{"compound": "Hg2ZnS3", "space_group": "Cmc21, No. 36", "system": "V_Zn", "method": "r²SCAN with HSE06 band edges", "remark": "further charges may be stable", "zero phonon line (hole capture at charge +1) [eV]": 0.81, "relaxation energy (hole capture at charge +1) [eV]": 1.09}
{"compound": "ZnBAlS4", "space_group": "I-4, No. 82", "method": "PET-OMAD-S (machine-learned potential)", "shear modulus (Hill average) [GPa]": 31.16, "Young's modulus (Hill average) [GPa]": 80.37, "elastic constant C11 [GPa]": 94.50, "elastic constant C12 [GPa]": 34.69, "elastic constant C13 [GPa]": 57.42, "elastic constant C33 [GPa]": 89.02}
{"compound": "Ti9Rh7Bi8", "space_group": "F-43m, No. 216", "method": "r²SCAN+rVV10", "formation energy [eV per atom]": -0.5}
{"compound": "stannite Cu2HgSnTe4", "system": "mobile holes (h⁺)", "method": "r²SCAN + spin-orbit coupling", "remark": "The undoped crystal's own electrons and holes change the coefficient by 10 μV/K or more up to 10²⁰ per cm³ at 300 K, up to 10²⁰ at 600 K and up to 10²⁰ at 900 K, and the second set's often at heavier doping and lower temperature too. Those values, of which some even have their sign reversed, hang on the overlap, and on giving electrons and holes the same relaxation time. r2SCAN can close a real gap. HSE06 gives these bands a gap of 0.19 eV", "highest power factor over relaxation time (300 K) [×10¹⁰ W/(m K² s)]": 5.0, "highest power factor over relaxation time (600 K) [×10¹⁰ W/(m K² s)]": 19, "highest power factor over relaxation time (900 K) [×10¹⁰ W/(m K² s)]": 36}
{"compound": "Lu2Al2GaN5", "space_group": "R-3m, No. 166", "method": "SevenNet-l3i5 (machine-learned potential)", "formation energy [eV per atom]": -1.2}
{"compound": "Pd", "space_group": "Fm-3m", "system": "(111) surface, 8.9 Å film", "method": "r²SCAN+rVV10", "density of states within about 0.2 eV of the Fermi level [states/eV per atom]": 2.289}
{"compound": "Sc2ZrInB", "space_group": "P4/mmm, No. 123", "method": "DFT-r2SCAN", "bulk modulus [GPa]": 95}
{"compound": "CaCu2O4", "space_group": "I41/a, No. 88", "system": "V_Cu", "method": "r²SCAN with HSE06 band edges", "remark": "further charges may be stable", "zero phonon line (electron capture at charge +2) [eV]": 1.53, "relaxation energy (electron capture at charge +2) [eV]": 0.20, "mean phonon energy (electron capture at charge +2) [meV]": 50, "lower bound on the Huang Rhys factor (electron capture at charge +2)": 4.1, "classical barrier to nonradiative capture (electron capture at charge +2) [eV]": 2.16, "emission peak if radiative (electron capture at charge +2) [eV]": 1.32}
{"compound": "Li6Ac2O5(O2)", "space_group": "P-1, No. 2", "method": "DFT-r2SCAN", "formation energy [eV per atom]": -2.4}
{"compound": "InGa7N8", "space_group": "Cm, No. 8", "method": "DFT-HSE06", "electronic permittivity": 5.34, "refractive index": 2.31, "birefringence": 0.033, "reflectance below the gap": 0.157, "electronic polarisability [Å³ per formula unit]": 26.8}
{"compound": "film of PtTe2(0001) [P-3m1] on TiC(100) [Fm-3m]", "method": "r²SCAN+rVV10", "work of separation [J/m²]": 0.61, "shortest distance across [Å]": 2.30, "contact potential [eV]": -0.14}
{"compound": "FeCuGe", "space_group": "P4/nmm, No. 129", "method": "DFT-r2SCAN", "field gradient Vzz (Fe) [×10²¹ V/m²]": 1.56, "field gradient's asymmetry (Fe)": 0.00, "field gradient Vzz (Cu) [×10²¹ V/m²]": -2.84, "field gradient's asymmetry (Cu)": 0.00, "quadrupole coupling size (Cu) [MHz]": 15.1, "highest NQR line (Cu) [MHz]": 7.56}
{"compound": "FeAsP", "space_group": "Pmn21", "system": "at 300 K", "method": "DFT-r2SCAN", "lattice thermal conductivity (a) [W/(m K)]": 50, "lattice thermal conductivity (b) [W/(m K)]": 36, "lattice thermal conductivity (c) [W/(m K)]": 40}
{"compound": "PbO (lead(II) oxide)", "space_group": "Cmce, No. 64", "method": "r²SCAN + spin-orbit coupling", "valence spin splitting [meV]": 0.00, "valence spin splitting coefficient α [eV Å]": 0.00, "conduction spin splitting [meV]": 0.00, "conduction spin splitting coefficient α [eV Å]": 0.00}
{"compound": "Zr2Pd2Cu2InAl", "space_group": "P-4m2", "method": "DFT-r2SCAN", "remark": "metallic, and in good metals electrons carry most of the heat", "bulk over shear modulus": 3.31, "longitudinal sound speed [km/s]": 4.93, "transverse sound speed [km/s]": 2.29, "mean sound speed [km/s]": 2.58, "Debye temperature [K]": 302, "minimum lattice thermal conductivity [W/(m K)]": 0.82}
{"compound": "LaYCrN4", "space_group": "P21/m, No. 11", "method": "DFT-r2SCAN", "field gradient Vzz (La) [×10²¹ V/m²]": -12.8, "field gradient's asymmetry (La)": 0.18, "quadrupole coupling size (La) [MHz]": 63.6, "highest NQR line (La) [MHz]": 13.6, "field gradient Vzz (Y) [×10²¹ V/m²]": -10.1, "field gradient's asymmetry (Y)": 0.73}